First-principles data

barium disilicate (BaSi2O5) [C2/c] | DFT-r2SCAN | rms displacement u_rms of Ba along [100] at T = 298 K 0.100 Å | root mean square displacement (RMSD) of Ba along the crystallographic b axis at 298 K 0.107 Å | square root of the c-axis mean-square displacement (MSD) of Ba at 298 K 0.091 Å | rms displacement u_rms of Si along [100] at T = 298 K 0.081 Å | root mean square displacement (RMSD) of Si along the crystallographic b axis at 298 K 0.084 Å | square root of the c-axis mean-square displacement (MSD) of Si at 298 K 0.082 Å
alpha-alumina, complex of a vacant Al site and a Si atom occupying an Al lattice site (Va_Al–Si_Al) | PBE0 (remark: Si_Al–v_Al(-4) may not be converged; Si_Al–v_Al can rearrange into a lower defect; v_Al can rearrange into a lower defect) | Eb ((Si_Al-Va_Al)⁴⁻ from Si_Al¹⁻ + Va_Al³⁻, isolated defects minus complex) -0.36 eV
strontium tetraborate (SrB4O7) [Pmn2_1], (100) surface plane, B termination above 2 O, from the bulk band edges | DFT-r2SCAN | surface ionization potential 8.22 eV
ordered W0.5Mo0.5SeS [P-3m1], absolute temperature 600 K | r²SCAN+rVV10 | lattice thermal conductivity (κl) along [100] 42 W/m·K | lattice thermal conductivity κl in the b direction 42 W/m·K | LTC along the c-axis 1.0 W/m·K
Ba6Sn7S20 [C2/c] | r²SCAN+rVV10 | hull distance 18 meV/atom | energy of cohesion 4.28 eV atom⁻¹ | ρ 4.22 g cm⁻³ | formation energy E_f calculated with spin–orbit coupling (SOC) -1.275 eV atom⁻¹ [observed: Ba6Sn7S20 (monoclinic): density 4.236 g/cm³ (calculated from lattice parameters, X-ray)]
ordered LiTa0.25Nb0.75O3 [R3], (01-12) surface plane, a half layer of O termination above 2 Li, 2 O and 2 Nb and, on the other side, a half layer of O termination above 2 O and TaNb | DFT-r2SCAN | averaged surface energy E_surf 1.48 J/m² | tensile surface stress averaged over both faces and all in-plane directions -1.1 N/m
Sr2YAlTe5 [Cmc2_1], Y antisite on the Sr site (Y_Sr), 4a site at (0, 0.12, 0.36) | r²SCAN+rVV10 with HSE06 band edges (remark: further charges may be stable) | E(1+/0) - E_VBM 1.74 eV | E_CBM - E(1+/0) 0.03 eV
SrMg2As2O8 [P-3] | DFT-HSE06 | computed minimum direct energy gap 5.663 eV
Hf2Zr2C3 [C2/m] | DFT-r2SCAN | shear modulus G 137 GPa | elastic modulus 330 GPa | transverse contraction ratio 0.20 | ρ 9.32 g cm⁻³ | K 183 GPa | Ranganathan–Ostoja-Starzewski anisotropy index 0.05
SrHf2S4 [Cmcm] | DFT-r2SCAN | first-neighbor distance r(Hf–S) 2.52 Å | first-neighbor distance r(Sr–S) 2.93 Å
HfZr3N2 [P-3m1] | DFT-r2SCAN | first-neighbor distance r(Hf–N) 2.25 Å | first-neighbor distance r(Zr–N) 2.28 Å
Na2(BH4)Cl [P-3m1], (01-12) surface plane | r²SCAN+rVV10 (remark: the crystal distorts in a learned potential) | surface semi-local DFT electron affinity (EA) 0.93 eV | E_vac − E_VBM (semilocal DFT) 6.88 eV